Calculated properties

crystal  symmetry  theory  remark  net moment [μB per formula unit]
EuTa2S6  P-3  DFT (r2SCAN)  -  7.00
In5Se7  R-3  r2SCAN+rVV10  -  0.00
Cs2CrI4  I4/mmm  r2SCAN+U+rVV10  -  4.00
SrSmTl2  P4/mmm  BEEF-vdW  4f moments left out  0.00
Sc7AlO12  R-3  hybrid DFT (HSE06)  -  0.00
Mn3P  Pm-3m  DFT (r2SCAN)  -  2.25
RbCr2Mn2O8  C2/m  DFT (r2SCAN)  another spin order may be lower  11.00
CoNiCu5  Cm  hybrid DFT (HSE06)  another spin order may be lower  2.02
AlGe2VO8  Cmmm  r2SCAN+rVV10  -  0.00
TiPt5Ge  P4/mmm  DFT (r2SCAN)  -  0.00
CoMnFeCrN4  I-4  DFT (r2SCAN)  -  1.96
BaMnPd2  P4/mmm  DFT (PBE)  another spin order may be lower  4.49